DFT results

| formula | space group | system | method | ratio of the lowest phonon gap's upper edge to its lower (1 if there is no gap) by r2SCAN | zero-point energy by r2SCAN [meV per atom] | vibrational entropy at 298 K by r2SCAN [J/(mol K)] | mean frequency of Ag's vibrations by r2SCAN [cm⁻¹] | mean force constant of Ag by r2SCAN [N/m] | root-mean-square displacement of Ag along one axis at 0 K by r2SCAN [Å] |
|---|---|---|---|---|---|---|---|---|---|
| Rb2AgI | P4/mmm | element: Ag | r2SCAN+rVV10, harmonic | 1 | 10.4 | 240.4 | 43 | 13 | 0.0657 |